Computed values

Task: estimate the r²SCAN+rVV10 with HSE06 band edges result for Sn substituting for Bi in bismuth oxyselenide in C2/c (at the allowed chemical potentials that minimize its formation energy).
Answer: E$_{form}$ (E$_F$ at midgap) 1.45 eV

Task: estimate the r²SCAN+U+rVV10 result for Rb3V2Cl9 in P63/mmc.
Answer: shortest V–Cl bond length 2.30 Å and shortest Rb–Cl bond length 3.47 Å